Simulation summary

Q: What does vdW-DF3-opt1 give for V3Ag2 (I4/mmm)?
A: The DOS within ~0.2 eV of E_F is 0.762 states/eV per atom.

Q: What does r2SCAN+U give for Ce2AcUO8 (Pmmm)?
A: The CBM effective mass is 10.00 m_e.

Task: estimate the r2SCAN+rVV10 result for Cs2MgNp2S6 (C2/m).
Answer: CBM effective mass 7.50 m_e

Q: What does r2SCAN+rVV10 give for PtSSe (P3m1) (+3% biaxial strain in the (0001) plane)?
A: The volume per atom is 19.9 Å³/atom.

Q: What does r2SCAN+rVV10 give for NaLiCd2Al2F12 (P312)?
A: The shear modulus is 32 GPa and the E is 86 GPa.

Q: What does PBEsol+D3 give for a 2D slab of Sn3S4Se2?
A: The directionally averaged hole effective mass (harmonic mean) is 0.403 m_e.

Task: estimate the r2SCAN result for InGa2Sb3 (Cmc21).
Answer: min. optical phonon freq. at Γ (imag. as negative) 32.24 1/cm, directionally averaged lattice thermal conductivity κ_L at 300 K 12.94 W/mK and direction-averaged lattice contribution to the thermal conductivity at 300 K with every element isotopically pure 13.06 W/mK

Q: What does r2SCAN+U give for V2MoSiO6 (P1) (at 600 K)?
A: The phonon thermal conductivity is 6.0 W/mK, the κ_L (isotopically pure) is 6.0 W/mK, the lattice thermal conductivity at a crystallite size of 100 nm is 4.4 W/mK, the phonon thermal diffusivity is 1.6 mm²/s, the ρc_v is 3.76 MJ/(m³ K) and the heat-capacity-weighted anharmonic linewidth-to-frequency ratio in percent is 3.1.